Calculated properties

Compound, Symmetry, Method, Remark, Result
monoclinic LiVO3, "C2/c, monoclinic", PBE+U, -, conventional cell volume 494.0 Å³; number of atoms in the cell 40
MnPt5Zn6, Cmmm, DFT (r2SCAN), -, conventional cell volume 341.0 Å³; number of atoms in the cell 24
rhombohedral Na2AgYBr6, "R3, rhombohedral", r2SCAN+rVV10, -, conventional cell volume (hexagonal axes) 876.0 Å³; number of formula units Z 3
monoclinic CaAuLi, "Cm, monoclinic", r2SCAN+SOC, -, conventional cell volume 259.6 Å³; number of atoms in the cell 12
monoclinic Cu2Ga2TeS3, "C2, monoclinic", DFT (r2SCAN), -, conventional cell volume 329.1 Å³; number of formula units Z 2
tetragonal Ti4AuAg, "P4/mmm, tetragonal", EAM (force field), doubtful: it relaxed to a cell whose proportions differ from the given one's by over 8%, conventional cell volume 107.7 Å³; number of atoms in the cell 6; volume per atom 17.96 Å³
orthorhombic CoIr3Ga12, "Amm2, orthorhombic", DFT (PBEsol), -, conventional cell volume (32 atoms) 540.0 Å³; volume per atom 16.87 Å³
Ca3N2, P-3m1, DFT (r2SCAN), -, conventional cell volume 85.50 Å³; number of atoms in the cell 5